* BNO$_4$ in I$\bar{4}$: rSCAN unit-cell volume (Z = 2) 95.85 Å³, volume per atom 7.987 Å³
* Pd2CuAl in P4/mmm: SevenNet-l3i5 (machine-learned potential) unit-cell volume (4 atoms) 56.15 Å³
* Al3InN4 in P63mc: PET-OMat-S (machine-learned potential) unit-cell volume 189.0 Å³, number of formula units Z 2
* Li$_3$Ag$_2$Au$_4$ in C2/m: PET-OMat-S (machine-learned potential) unit-cell volume 300.6 Å³, number of formula units Z 2
* Au$_3$Pd$_2$La$_2$ in C2/m: PET-OMAD-S (machine-learned potential) unit-cell volume 295.7 Å³, number of formula units Z 2
* Pd$_6$Ge$_2$Si in P$\bar{6}$2m: PET-MAD-S 1.6 (machine-learned potential) unit-cell volume 132.2 Å³, number of formula units Z 1
* NaCs$_3$HBr$_5$ in P6$_3$/m: r2SCAN+rVV10 unit-cell volume 660.4 Å³, number of formula units Z 2
* alpha-Ge: PET-OMAD-S (machine-learned potential) unit-cell volume (8 atoms) 182.4 Å³
* Pt$_2$Ni in Cmmm: DFT-PBEsol (remark: doubtful: two programs disagree under PBEsol) unit-cell volume 163.4 Å³, number of atoms in the cell 12
* GePb2Te3 in P-3m1: r2SCAN0 unit-cell volume (Z = 1) 189.2 Å³
* SnZrHf$_2$S$_8$ in P1: rev-vdW-DF2 unit-cell volume 541.0 Å³, number of formula units Z 2, volume per atom 22.54 Å³
* NaGeAs in P6$_3$mc: r2SCAN+rVV10 unit-cell volume (Z = 2) 138.5 Å³
* hexagonal Ta$_5$Si$_3$: DFT-PBE unit-cell volume (Z = 2) 258.7 Å³, volume per atom 16.17 Å³
* sodalite-type Al$_6$Ca$_4$O$_{12}$S in I$\bar{4}$3m: DFT-PBE unit-cell volume (46 atoms) 752.6 Å³
* Ni$_3$Co$_6$MoTi$_2$ in R3m: SevenNet-l3i5 (machine-learned potential) unit-cell volume (hexagonal axes) 417.7 Å³, number of formula units Z 3, volume per atom 11.60 Å³
* Ga$_4$NPAs$_2$ in P$\bar{4}$m2: DFT-r2SCAN unit-cell volume 150.5 Å³, number of formula units Z 1
* Al$_2$Co in P4/mmm: HSE12 unit-cell volume 42.91 Å³, number of atoms in the cell 3
* SrSiP$_2$ in I$\bar{4}$2d: HISS unit-cell volume (Z = 4) 365.0 Å³
* Sr2Rh in Fm-3m: DFT-r2SCAN unit-cell volume (Z = 4) 388.3 Å³
* Os$_3$MnTi$_2$ in P$\bar{3}$m1: DFT-r2SCAN unit-cell volume (Z = 1) 85.68 Å³
* Zr$_5$SSe$_9$ in P3m1: HSE06+D3 unit-cell volume 385.1 Å³, number of atoms in the cell 15
* MoSnS$_4$ in P$\bar{6}$m2: DFT (LDA) unit-cell volume 112.5 Å³, number of formula units Z 1, volume per atom 18.74 Å³
* CaGe2O5 in P-1: DFT-r2SCAN unit-cell volume (Z = 2) 182.7 Å³
* CuPt$_6$Y in P4/mmm: DFT-r2SCAN unit-cell volume (Z = 1) 126.8 Å³